Simulation summary

With r²SCAN, we obtain for SrCrIn$_5$ (P4/mmm) an imaginary part of the dielectric constant due to interband transitions at 3 eV of 9.0 and an imaginary part of the dielectric constant due to interband transitions at 5 eV of 4.7.
With r²SCAN, we obtain for Sc$_2$Ru$_2$In (Immm) an imaginary part of the dielectric constant due to interband transitions at 0.5 eV of 40, an imaginary part of the dielectric constant due to interband transitions at 0.75 eV of 30, an imaginary part of the dielectric constant due to interband transitions at 1 eV of 29, an imaginary part of the dielectric constant due to interband transitions at 1.25 eV of 33, an imaginary part of the dielectric constant due to interband transitions at 1.5 eV of 28 and an imaginary part of the dielectric constant due to interband transitions at 2 eV of 21.
Calculations on Ba$_2$AgIn$_4$Ga$_3$ (P$\bar{4}$m2) with r²SCAN yield an imaginary part of the dielectric constant due to interband transitions at 3 eV of 14 and an imaginary part of the dielectric constant due to interband transitions at 5 eV of 4.9.
With r²SCAN, we obtain for CaYAu$_2$ (P4/mmm) an imaginary part of the dielectric constant due to interband transitions at 3 eV of 7.8 and an imaginary part of the dielectric constant due to interband transitions at 5 eV of 6.2.
Calculations on HfNb$_5$Mo$_4$ (P4/mmm) with r²SCAN yield an imaginary part of the dielectric constant due to interband transitions at 3 eV of 19 and an imaginary part of the dielectric constant due to interband transitions at 5 eV of 20.
Calculations on TaNb$_4$Sb$_4$ (I4/m) with r²SCAN yield an imaginary part of the dielectric constant due to interband transitions at 0.5 eV of 54, an imaginary part of the dielectric constant due to interband transitions at 0.75 eV of 38, an imaginary part of the dielectric constant due to interband transitions at 1 eV of 35, an imaginary part of the dielectric constant due to interband transitions at 1.25 eV of 30, an imaginary part of the dielectric constant due to interband transitions at 1.5 eV of 25 and an imaginary part of the dielectric constant due to interband transitions at 2 eV of 19.
With r²SCAN, we obtain for Zr$_6$Co$_{23}$ (Fm$\bar{3}$m) an imaginary part of the dielectric constant due to interband transitions at 3 eV of 20 and an imaginary part of the dielectric constant due to interband transitions at 5 eV of 7.2.
Calculations on Sc$_2$HfCu$_3$ (Cmmm) with r²SCAN yield an imaginary part of the dielectric constant due to interband transitions at 0.5 eV of 68, an imaginary part of the dielectric constant due to interband transitions at 0.75 eV of 42, an imaginary part of the dielectric constant due to interband transitions at 1 eV of 22, an imaginary part of the dielectric constant due to interband transitions at 1.25 eV of 13, an imaginary part of the dielectric constant due to interband transitions at 1.5 eV of 11 and an imaginary part of the dielectric constant due to interband transitions at 2 eV of 9.2.